Simulation summary

1. Ni2Sb2ZnZr (space group P-4m2, #115): PBE volume of the conventional unit cell 112.4 Å³, number of formula units Z 1
2. AgCl6Cs2Tl (space group Fm-3m, #225): r2SCAN+rVV10 unit cell volume 1162 Å³, number of atoms in the cell 40
3. CdSSeSn (space group R3m, #160): PBEsol volume of the unit cell (hexagonal axes, Z = 3) 276.5 Å³
4. hexagonal holmia: r2SCAN unit-cell volume 65.90 Å³, number of atoms in the cell 5
5. BiCs2LiO3 (space group Pnma, #62): HSE06 conventional cell volume 703.6 Å³, number of formula units Z 4
6. cadmium thiogallate (CdGa2S4): BEEF-vdW volume of the unit cell (Z = 2) 334.7 Å³, volume per atom 23.91 Å³
7. AgRhSe2 (space group R-3m, #166): LDA unit cell volume (hexagonal axes, 12 atoms) 217.0 Å³, volume per atom 18.09 Å³
8. Bi2Ca3Pd4 (space group C2/m, #12): r2SCAN cell volume (Z = 2) 425.9 Å³, volume per atom 23.66 Å³
9. WTaS2Te2 (space group Pm): PBE+D3(BJ) unit-cell volume (12 atoms) 266.8 Å³, volume per atom 22.23 Å³
10. As3GaIn6P4 (space group R3m, #160): r2SCAN cell volume V (hexagonal axes, Z = 3) 1096 Å³
11. La2S4ScY (space group P2/m, #10): r2SCAN conventional cell volume (Z = 1) 178.6 Å³
12. ordered Sn0.5Ge0.5 (space group P6_3/mmc, #194): GFN1-xTB (tight binding) unit cell volume 85.56 Å³, number of atoms in the cell 4, volume per atom 21.39 Å³
13. RuTiV2 (space group F-43m, #216): PBEsol unit cell volume 216.3 Å³, number of atoms in the cell 16
14. Tm3Mg2Al (space group P-3m1): r2SCAN unit cell volume (6 atoms) 147.5 Å³
15. F6GaV (space group R-3, #148): r2SCAN cell volume V (hexagonal axes) 287.9 Å³, number of formula units Z 3
16. HS2V (space group P2_1/m, #11): r2SCAN+rVV10 volume of the unit cell 133.7 Å³, number of formula units Z 2
17. HgMg2Se5Zn2 (space group R3m, #160): r2SCAN volume of the unit cell (hexagonal axes) 763.7 Å³, number of formula units Z 3, volume per atom 25.46 Å³
18. Ag2CdPbTe4 (space group I-42m, #121): TM unit cell volume 542.0 Å³, number of atoms in the cell 16, volume per atom 33.88 Å³
19. Br3H3Hf3S2Te (space group Cm, #8): HSE06+D3 unit-cell volume 459.7 Å³, number of atoms in the cell 24, volume per atom 19.15 Å³
20. chalcopyrite lithium indium ditelluride (space group I-42d, #122): MACE-MPA-0 (machine-learned potential) unit-cell volume (Z = 4) 535.1 Å³
21. CrFe2Ni5 (space group I4/mmm): SevenNet-0 (machine-learned potential) unit cell volume (Z = 2) 177.9 Å³, volume per atom 11.12 Å³
22. AgBiK2Sb2 (space group P-4m2, #115): PET-MAD-S 1.6 (machine-learned potential) (remark: doubtful: it relaxed to a cell whose proportions differ from the given one's by over 8%) unit cell volume (Z = 1) 209.4 Å³
23. Mo2S7SeW2 (space group P3m1, #156): PBE+D3(BJ) unit cell volume 211.3 Å³, number of formula units Z 1
24. La5Pt3 (space group I4/mcm): PBE unit-cell volume (Z = 4) 895.0 Å³
25. AuSbV (space group P4/nmm, #129): r2SCAN+rVV10 unit cell volume (6 atoms) 115.2 Å³, volume per atom 19.20 Å³
26. Hf4CN2 (space group P1): r2SCAN conventional cell volume (14 atoms) 189.7 Å³
27. AgBa2 (space group P-3m1, #164): SevenNet-l3i5 (machine-learned potential) volume of the conventional unit cell (3 atoms) 148.9 Å³, volume per atom 49.64 Å³
28. Ba2H8PdPt (space group C2/m, #12): r2SCAN+SOC volume of the conventional unit cell (24 atoms) 342.4 Å³, volume per atom 14.27 Å³
29. fcc ruthenium metal: r2SCAN (remark: doubtful) conventional cell volume 54.45 Å³, number of atoms in the cell 4
30. O32RuTi7V16 (space group I222, #23): HSE06 unit cell volume 1230 Å³, number of atoms in the cell 112, volume per atom 10.98 Å³
31. N2TeZr2 (space group Immm, #71): SOGGA11 unit cell volume 194.0 Å³, number of atoms in the cell 10, volume per atom 19.40 Å³
32. AsCdPt5 (space group P4/mmm, #123): r2SCAN unit-cell volume 114.5 Å³, number of formula units Z 1